Calculated properties

According to vdW-DF3-opt2, the I_{Te} defect (site 1 of 2) in tetragonal AsSc4Te3 (I4/mmm) (1 in 12) has a substitution energy of 0.8 eV.
According to rVV10, the Ca_{Nb} defect (site 2 of 2) in hexagonal NbSe2 (P6_3/mmc) (1 in 12) has a substitution energy of 0.4 eV.